CoLaN₄Zr₂ [Cmcm, orthorhombic] / r2SCAN meta-GGA / log-log slope of magnetic moment versus volume 0.80 / bulk modulus (K) 201 GPa
CoFeGe₂ [R3m, rhombohedral] / r2SCAN meta-GGA (remark: the magnetic order is undecided) / net magnetization 1.0 μB/atom
Rh₃Te₂ [R32, rhombohedral] / DFT (PBEsol) / N(E) within ~0.2 eV of EF 0.646 states/eV per atom
Al₃Co₅ [Cmmm, orthorhombic] / r2SCAN meta-GGA / ⟨q_Bader⟩(Co) -1.17 e / ⟨q_Bader⟩(Al) 1.95 e
La2Cu2O5 [C2/m] / r2SCAN meta-GGA / mean-field transition temperature TMF 411 K / asymptotic Curie temperature -314 K / spin wave (SW) bandwidth WSW 353 meV / spin-wave velocity along the fastest direction 210 km s⁻¹
AgCl₄Cs₅ [I4/mmm, tetragonal], uniaxial [001] strain of -1.6% / HSE06 hybrid DFT / lowest Γ-point phonon frequency excluding acoustic modes (imaginary reported as negative) 15.85 cm-1
As₂Ca₆Ni(101̄0) [P6̄2m, hexagonal], 20.4 Å thick / HSE06 hybrid DFT / workfunction 2.5 eV
Pd₄Sr₂Zn₅ [Fmmm, orthorhombic] / r2SCAN meta-GGA / DOS at the Fermi level 0.29 per eV per atom
MgNbRh₂ [P4/mmm, tetragonal] / HSE06 hybrid DFT / N(E) within ~0.2 eV of EF 0.693 states/eV per atom / mean carrier speed at the Fermi energy 4.187 10⁵ m/s
CaIn₄Rh₂Y [Amm2, orthorhombic] / r2SCAN meta-GGA / electric field gradient Vzz at Ca 2.92 ×10²¹ V/m² / (Vxx − Vyy)/Vzz at the Ca site 0.96 / magnitude of CQ(Ca) 2.89 MHz / highest Ca NQR frequency 0.557 MHz / electric field gradient Vzz at Y 8.27 ×10²¹ V/m² / (Vxx − Vyy)/Vzz at the Y site 0.83
CSbTi₂ [R3̄m, rhombohedral] / r2SCAN meta-GGA / free-carrier plasma energy without interband screening 5.42 eV / minimum unscreened ħω_p over polarizations 3.50 eV / lowest plasmon energy ħω_pl 16.11 eV / localised surface plasmon Q factor (−ε1/ε2) for 633 nm light 0.19 / solar absorptance of an opaque sample 41 % / T_vis of a 10 nm film 28 %
In₄IrRh [P4/mmm, tetragonal] / HSE06 hybrid DFT / theoretical band-gap energy 0.0 eV
Sc4Pd3Ga [R-3m] / r2SCAN meta-GGA / Drude plasma frequency 4.44 eV / vF,rms 5.33 ×10⁵ m/s / electrical resistivity times electron MFP 13.8 ×10⁻¹⁶ Ω m² / ħω_p,min 3.98 eV / highest plasma frequency ωp in any direction 4.66 eV / resistivity × MFP along the best axis 12.7 ×10⁻¹⁶ Ω m²
HfMg₂O₄ [Fd3̄m, cubic], conduction-band electrons / HSE06 with spin–orbit coupling / (PF/τ)_max (300 K) 2.6 ×10¹⁰ W/(m K² s) / (PF/τ)_max (600 K) 7.2 ×10¹⁰ W/(m K² s) / (PF/τ)_max (900 K) 13 ×10¹⁰ W/(m K² s)
amorphous Al44Ti33Si17La6 oxide / r2SCAN+rVV10 (remark: a learned potential made the glass) / harmonic cV at 100 K 0.225 J/(g K) / harmonic cV at 150 K 0.371 J/(g K) / harmonic cV at 200 K 0.493 J/(g K) / harmonic cV at 250 K 0.591 J/(g K) / harmonic cV at 300 K 0.668 J/(g K) / harmonic cV at 400 K 0.774 J/(g K)
CoFeRh4S8 [F-43m], Co and Fe on each other's sites, charge: 0 / r2SCAN meta-GGA / antisite pair formation energy (nearby sites) 0.13 eV
La3CoBi [I4/mcm] / r2SCAN+rVV10 / wavelength at the reflectance minimum 670 nm / reflectance at the dip 41 %
orthorhombic Ru₂Si(001)/cubic Al(100) / r2SCAN+rVV10 / work of interfacial separation 3.57 J/m² / shortest nearest-neighbor distance across the interface 2.35 Å / contact potential 0.421 eV
In₂SeTe₂ [Cc, monoclinic], conduction-band electrons / HSE06 with spin–orbit coupling / peak thermoelectric power factor per relaxation time at 300 K for a thermopower magnitude of 100 μV/K or more 1.6 ×10¹⁰ W/(m K² s) / peak thermoelectric power factor per relaxation time at 600 K for a thermopower magnitude of 100 μV/K or more 31 ×10¹⁰ W/(m K² s)
Cd₂Hg₂STe₃ [Pmm2, orthorhombic] / Stillinger-Weber (force field) / compression modulus 47 GPa
S₂SnZn [P6₃mc, hexagonal] / rVV10 / lowest Γ-point phonon frequency excluding acoustic modes (imaginary reported as negative) 23.98 cm-1
Ce₃InS₈Tl₄ [R3̄m, rhombohedral] / r2SCAN+rVV10 / closest In–S contact distance 2.72 Å / closest Ce–S contact distance 2.83 Å / closest Tl–S contact distance 3.20 Å
C₁₂H₁₁BrN₂O [P1̄, triclinic] / HSE06 hybrid DFT / theoretical min. direct gap 4.09 eV / theoretical band-gap energy (incl. SOC) 4.03 eV
RuVZr [Imma, orthorhombic] / r2SCAN meta-GGA / 4d orbital population per Zr atom (occupied states) 3.0 / DOS-weighted average of E − EF over occupied Zr 4d states -1.99 eV / 3d orbital population per V atom (occupied states) 3.9 / DOS-weighted average of E − EF over occupied V 3d states -1.71 eV / 4d orbital population per Ru atom (occupied states) 7.3 / DOS-weighted average of E − EF over occupied Ru 4d states -2.75 eV
AgSe₂Y [C2/m, monoclinic] / DFT (PBEsol) / static relative permittivity 15
F₆Li₂Tc [P3̄1m, trigonal] / r2SCAN meta-GGA / theoretical min. direct gap 2.85 eV
AuKN₁₂ [C2/c, monoclinic] / r2SCAN meta-GGA / E_form 0.5 eV/atom
Mg₂MoO₄ [Fd3̄m, cubic] / HSE06 hybrid DFT / theoretical min. direct gap 2.60 eV
K₄Np₃ScSe₈ [R3̄m, rhombohedral] / r2SCAN+rVV10 / μ_0M_s 0.30 T
Al₂B₂GaN₅(010) [Imm2, orthorhombic], 21.4 Å thick / r2SCAN meta-GGA / surface IP 4.3 eV
Ni(001) on ThO2(110) (fluorite structure) / r2SCAN+rVV10 (remark: this method failed a lab check: a work of adhesion's change between two substrates) / work of separation (WoS) 1.41 J/m² / work of adhesion (capped at twice the metal surface energy) 1.41 J/m² / wetting angle 121 deg; vs experiment: Ni on ThO2: work of adhesion 1.1 J/m² (1473 K, solid metal, equilibrium particle profile)
Rh₃Ti₄W [P4/mmm, tetragonal] / r2SCAN meta-GGA / elastic constant C11 243 GPa / elastic constant C12 220 GPa / elastic constant C13 141 GPa / elastic constant C33 329 GPa / elastic constant C44 61.4 GPa / elastic constant C66 70.5 GPa